First-principles data

r2SCAN meta-GGA gives BGa2Rh6 (#225) a plasma frequency of 4.82 eV, a vF,rms of 4.36 ×10⁵ m/s and a product of resistivity and mean free path of 9.64 ×10⁻¹⁶ Ω m².
r2SCAN meta-GGA gives AgN2Sb (#122) a bulk modulus B of 115 GPa.
r²SCAN+SOC gives ordered Hf0.5Zr0.5Sb0.5As0.5 (#187) a density of states N(E) averaged over approximately EF ± 0.2 eV of 0.252 states/eV per atom.
r²SCAN+rVV10 gives a (11-1)-oriented surface of Cl4Cs3NpO2 (#15) (top layer Cs2Cl, then 2 Cl) a sphere-integrated magnetic moment of the topmost neptunium atoms of 1.55 Bohr magnetons.